Simulation summary

compound, symmetry, functional, result
trigonal Mo3WHf2N6, P3m1, r²SCAN, unit-cell volume 127.0 Å³; number of formula units Z 1
tetragonal ZnSnO2, P-4m2, PBE+U, unit-cell volume (4 atoms) 61.53 Å³
Sr4Nb2O9, P1, r²SCAN, unit-cell volume (30 atoms) 483.9 Å³; volume per atom 16.13 Å³
orthorhombic InLaSb2Te6, Imm2, r²SCAN, unit-cell volume (20 atoms) 677.8 Å³
trigonal Nb4Pb2Sr3O15, P3m1, GGA-PBEsol, unit-cell volume (24 atoms) 317.5 Å³
Ag, -, SCAN, unit-cell volume 67.70 Å³; number of atoms in the cell 4; volume per atom 16.92 Å³
rhombohedral SnZn2GeO6, R3, r²SCAN, "unit-cell volume (hexagonal axes, 30 atoms) 312.2 Å³"
tetragonal Ag4Cu5, I4/mmm, r²SCAN, unit-cell volume 252.9 Å³; number of formula units Z 2
tetragonal MgBa2F6, I4/mmm, GGA-PBEsol, unit-cell volume (18 atoms) 265.2 Å³
monoclinic Bi3SbSe6, P21/m, r²SCAN+D4, unit-cell volume 590.0 Å³; number of atoms in the cell 20
orthorhombic MoW2NbC4, Cmm2, LDA, unit-cell volume (Z = 2) 166.8 Å³
monoclinic VKB2O6, Cc, r²SCAN, unit-cell volume (40 atoms) 498.4 Å³; volume per atom 12.46 Å³
monoclinic YSeF, C2/m, PET-MAD-S 1.6 (machine-learned potential), unit-cell volume 254.8 Å³; number of atoms in the cell 12; volume per atom 21.24 Å³
orthorhombic ZrCuNaTeSe2, Cmcm, r²SCAN, unit-cell volume 583.2 Å³; number of atoms in the cell 24; volume per atom 24.30 Å³
WAl, Cmme, LDA, unit-cell volume 121.8 Å³; number of formula units Z 4
trigonal Mo5Ta4, P-3m1, r²SCAN, unit-cell volume 148.6 Å³; number of formula units Z 1; volume per atom 16.51 Å³
Cu3InSb2, I4/mmm, PET-OMat-S (machine-learned potential), unit-cell volume (Z = 2) 240.7 Å³
ScGaN2, R3m, r²SCAN, unit-cell volume (hexagonal axes) 309.4 Å³; number of formula units Z 6
rhombohedral HfScP2, R-3m, MACE-MPA-0 (machine-learned potential), "unit-cell volume (hexagonal axes, Z = 3) 215.6 Å³; volume per atom 17.96 Å³"
hexagonal Fe2Eu3C6, P63/m, PBE+U, unit-cell volume 305.1 Å³; number of formula units Z 2; volume per atom 13.87 Å³
tetragonal SnIn3, I4/mmm, LDA, unit-cell volume (8 atoms) 200.0 Å³
hexagonal MoCdN2, P63/mmc, LDA, unit-cell volume 88.64 Å³; number of formula units Z 2
monoclinic Mg5STe2Se2, Cm, GGA-PBEsol, unit-cell volume (20 atoms) 559.3 Å³
monoclinic Ca2BaI2Br4, C2, GGA-PBEsol, unit-cell volume 683.9 Å³; number of atoms in the cell 18
monoclinic Sn5PbSe2S4, C2, mBEEF, unit-cell volume (24 atoms) 640.4 Å³; volume per atom 26.68 Å³
tetragonal Pt8Co, I4/mmm, EAM (force field), unit-cell volume (18 atoms) 262.0 Å³
hexagonal Pd2IrLa3Mg3, P-62m, r²SCAN+rVV10, unit-cell volume (Z = 1) 209.9 Å³
orthorhombic PdSr2Ge, Amm2, PET-MAD-S 1.6 (machine-learned potential), unit-cell volume 230.7 Å³; number of atoms in the cell 8
cubic AgLa2Mg, Fm-3m, r²SCAN+SOC, unit-cell volume (16 atoms) 474.9 Å³; volume per atom 29.68 Å³
SiGe, Imm2, GGA-PBE, unit-cell volume 186.5 Å³; number of formula units Z 4
hexagonal BaAlBO3F2, P-62c, r²SCANh, unit-cell volume (Z = 2) 192.6 Å³; volume per atom 12.04 Å³
SrCu2SiS4, I-42m, GGA-PBEsol, unit-cell volume (16 atoms) 307.0 Å³